Computed values

Mg14TiCu (#38) by r2SCAN → magnitude of the Cu quadrupole coupling constant 14.4 MHz, highest nuclear quadrupole resonance frequency of copper 7.29 MHz
Ti3MnRh2Al3 (#189) by r2SCAN → magnitude of the Al quadrupole coupling constant 3.84 MHz, highest nuclear quadrupole resonance frequency of aluminum 1.14 MHz
Zn2VO(PO4)2 (#108) by r²SCAN+U → magnitude of the V quadrupole coupling constant 8.53 MHz, highest nuclear quadrupole resonance frequency of vanadium 1.83 MHz, P-site V_zz -2.19 ×10²¹ V/m², EFG asymmetry (P) 0.51
NaTiSbO5 (#15) by r2SCAN → magnitude of the Ti quadrupole coupling constant 19.3 MHz, highest nuclear quadrupole resonance frequency of titanium 3.73 MHz, Sb-site V_zz -4.90 ×10²¹ V/m², EFG asymmetry (Sb) 0.25, magnitude of the Sb quadrupole coupling constant 64.4 MHz, highest nuclear quadrupole resonance frequency of antimony 19.1 MHz
Ta2V3Co (#166) by r2SCAN → magnitude of the V quadrupole coupling constant 2.03 MHz, highest nuclear quadrupole resonance frequency of vanadium 0.418 MHz, Co-site V_zz -2.20 ×10²¹ V/m², EFG asymmetry (Co) 0.00, magnitude of the Co quadrupole coupling constant 22.4 MHz, highest nuclear quadrupole resonance frequency of cobalt 4.79 MHz
C14H9Cl2NO (#4) by r²SCAN+rVV10 → magnitude of the N quadrupole coupling constant 4.27 MHz, highest nuclear quadrupole resonance frequency of nitrogen 3.39 MHz
Cs3H2I (P-3m1) by r²SCAN+rVV10 → magnitude of the I quadrupole coupling constant 110 MHz, highest nuclear quadrupole resonance frequency of iodine 33.0 MHz
K3CaZn2F9 (#164) by r2SCAN → magnitude of the Zn quadrupole coupling constant 0.748 MHz, highest nuclear quadrupole resonance frequency of zinc 0.224 MHz